| Formula | Space group | Method | Result |
|---|---|---|---|
| Nb3B8 | C2/m | PBE | magnetic moment 0.0 μB per atom |
| Eu$_2$H$_3$S$_3$Cl | Pm, no. 6 | r2SCAN+rVV10 | V/N 21 Å^3/atom |